Simulation summary

With PBEsol, we obtain for tetragonal V₅Se₄ (I4/m, #87) a cell volume V (Z = 2) of 276.0 Å³. Calculations on hexagonal Au₂In (P6₃/mmc, #194) with PBEsol yield a unit cell volume (6 atoms) of 111.7 Å³. With LDA, we obtain for tetragonal CaMg₂Au₂ (I4/mmm, #139) a unit cell volume of 210.9 Å³ and a number of formula units Z of 2. Calculations on tetragonal Th₃SiS₈ (I4̄2m, #121) with r2SCAN+rVV10 yield a cell volume of 573.4 Å³ and a number of formula units Z of 2. With r2SCAN, we obtain for rhombohedral Sc₂CO (R3̄m, #166) a unit-cell volume (hexagonal axes, 12 atoms) of 143.6 Å³ and a volume per atom of 11.97 Å³. Calculations on monoclinic Ge₄S₃Te (C2/m, #12) with LDA yield a conventional cell volume of 330.5 Å³ and a number of formula units Z of 2. Calculations on cubic IrCu₂Al (F4̄3m, #216) with PET-OMat-S (machine-learned potential) yield a volume of the conventional unit cell of 209.3 Å³, a number of atoms in the cell of 16 and a volume per atom of 13.08 Å³. Calculations on WMnPt14 (P4/mmm) with r2SCAN yield a unit cell volume of 243.2 Å³, a number of formula units Z of 1 and a volume per atom of 15.20 Å³. With r2SCAN, we obtain for tetragonal TaFeC (P4/mmm, #123) a volume of the unit cell (Z = 1) of 36.36 Å³. Calculations on tetragonal TiIrPt₂ (P4/mmm, #123) with SOGGA yield a unit cell volume of 57.42 Å³, a number of formula units Z of 1 and a volume per atom of 14.36 Å³. Calculations on monoclinic Fe₂Co₃O₅ (C2/m, #12) with PBE+U yield a unit cell volume of 203.6 Å³ and a number of formula units Z of 2. Calculations on CsNaLaTaO5 (P4/nmm) with r2SCANh yield a unit cell volume of 292.5 Å³ and a number of formula units Z of 2. Calculations on Ta7Mo2Sb (P4/nmm) with r2SCAN+rVV10 yield a cell volume V of 364.6 Å³ and a number of formula units Z of 2. With PET-MAD-S 1.6 (machine-learned potential), we obtain for RaN2 (C2/c) a volume of the unit cell of 246.1 Å³ and a number of formula units Z of 4. With GAM, we obtain for orthorhombic MgZr₃N (Pmmm, #47) a unit cell volume (Z = 1) of 95.78 Å³. Calculations on monoclinic Cu₂HgPbS₃Se (Cc, #9) with PBEsol yield a volume of the unit cell (Z = 4) of 716.8 Å³.